ScHfMo₃C₅ (P6₃mc, No. 186)
functional: r2SCAN meta-GGA
cell volume: 218.8 Å³
number of atoms in the cell: 20
volume per atom: 10.94 Å³

Sr4RuN4 (C2/c)
functional: r2SCAN meta-GGA
unit cell volume: 666.1 Å³
number of atoms in the cell: 36

NbMo₃Se₄Te₄ (P3m1, No. 156)
functional: PBE+D3(BJ)
volume of the conventional unit cell (Z = 1): 264.6 Å³

Hf2TiC3 (P2/m)
functional: DFT (PBEsol)
cell volume (Z = 2): 138.0 Å³

Mo2GaC (R3m)
functional: r2SCAN meta-GGA
unit cell volume (hexagonal axes, 12 atoms): 157.7 Å³

BaRh₂Ga (R3̄m, No. 166)
functional: rev-vdW-DF2
cell volume V (hexagonal axes): 282.8 Å³
number of formula units Z: 3
volume per atom: 23.57 Å³

In2SiSe5 (Pc)
functional: r²SCAN+rVV10
cell volume V: 889.6 Å³
number of formula units Z: 4

rock-salt CaSe (Fm3̄m, No. 225)
functional: r2SCAN meta-GGA
unit-cell volume (Z = 4): 209.9 Å³

Cs₂S (P6₃/mmc, No. 194)
functional: DFT (PBEsol)
volume of the conventional unit cell: 217.9 Å³
number of formula units Z: 2
volume per atom: 36.32 Å³

sulvanite Cu₃TaTe₄
functional: DFT (PBE)
conventional cell volume (Z = 1): 217.2 Å³

SiO2 (I41/amd)
functional: BKS (force field)
conventional cell volume: 98.38 Å³
number of atoms in the cell: 12

TlCu₆Pd₂₅S₁₄ (Cm, No. 8)
functional: r2SCAN meta-GGA
unit cell volume (92 atoms): 1436 Å³

Co3MnSe4 (P-4m2)
functional: r²SCAN+rVV10
unit cell volume (Z = 1): 173.3 Å³

BaAu₂SiS₄ (P422, No. 89)
functional: r2SCAN meta-GGA
unit-cell volume: 390.1 Å³
number of formula units Z: 2

CuPt-type PtAg
functional: DFT (PBEsol)
unit cell volume (hexagonal axes): 93.52 Å³
number of formula units Z: 3

Zr₅NiPb₃ (P6₃/mcm, No. 193)
functional: r2SCAN meta-GGA
unit cell volume: 392.0 Å³
number of atoms in the cell: 18